First-principles data

crystal, symmetry, case, theory, remark, result
Co3Ru, P-6m2, dilute Cu solute, DFT-r2SCAN, it replaces Ru; with a chemical potential of 0.0 eV for the replaced atom, heat of solution with respect to the pure elemental solute -0.12 eV
(NH4)2Si(NH3)S3·2NH3, P-1, -, r2SCAN+rVV10, -, energy above hull (E_hull) 0.0 meV per atom; cohesive energy E_c 3.46 eV per atom; crystallographic density D_x 1.37 g/cm^3
RbSc5Te8, C2/m, holes in the valence band, HSE06+SOC, -, maximum PF/τ at 300 K with a Seebeck coefficient of at least 100 μV/K in magnitude 4.0 ×10¹⁰ W/(m K² s)
ScNb2Si2, P4/mbm, (100) surface, DFT-r2SCAN, -, work function Φ 3.60 eV
Dy3FeGaSe7, P63, -, DFT-r2SCAN, 4f levels left out, energy above hull (E_hull) 37 meV per atom; crystallographic density D_x 6.91 g/cm^3; total moment (4f moments not included) 0.00 μB per formula unit
Sr3Pt2Sn3, C2/m, -, DFT-r2SCAN, -, CIE 1976 lightness 76; CIE 1976 a* coordinate -2; CIELAB yellow-blue coordinate b* 8; colour coordinate C* (CIELAB) 8
AgNbSe2, P63/mmc, -, DFT-r2SCAN, -, average volume per atom 21.8 Å3/atom
Sr3SbBr3, Pm-3m, -, r2SCAN+rVV10, -, density of states effective mass for electrons 1.2 mₑ; 300 K effective density of conduction-band states N_C 3.2e+19 per cm³; energy offset of the second conduction band from the first 0.00 eV; effective mass of a hole (m*_h) 0.48 mₑ; effective hole mass for density of states calculations 1.0 mₑ; VB effective density of states at 300 K 2.5e+19 per cm³
Mn5SnO12, C2/m, -, r2SCAN+U+rVV10, -, shortest Mn–O distance 1.91 Å; shortest Sn–O distance 2.05 Å
Sr5Ta4O15, P-3m1, -, r2SCAN+rVV10, -, incompressibility 141 GPa
NaLiCuPS4, I-4, -, DFT-PBEsol, -, static dielectric constant 9.1
Cu2W4O11Te2, Immm, "neutral V_O, O-rich limit", DFT-r2SCAN, -, E_f 3.68 eV
LaPd2Zn4, P42/mnm, -, DFT-r2SCAN, -, interband imaginary permittivity ε″ at 3 eV 13; interband imaginary permittivity ε″ at 5 eV 6.3
rutile MgF2, P42/mnm, "Zn on Mg's site, in the growth that favours it most", r2SCAN with HSE06 band edges, -, formation energy at the VBM for charge state +1 -2.02 eV; formation energy at the VBM for charge state -1 9.47 eV; formation energy at the VBM for charge state -2 18.56 eV
CaAgZnSi2, I-4m2, -, DFT-r2SCAN, -, wavenumber of the lowest-lying optical phonon at the Brillouin zone centre (negative if imaginary) 88.35 cm^-1
CaMgTl2BrCl5, P1, -, DFT-PBEsol, without LO-TO splitting, top zone-centre optical mode 286 cm^-1